{"formula": "rhombohedral VS2", "sg": "R-3m", "xc": "r2SCAN+rVV10", "L* value": 71, "CIE 1976 a* coordinate": -1, "CIELAB yellow-blue coordinate b*": 15, "C* value in CIELAB color space": 15}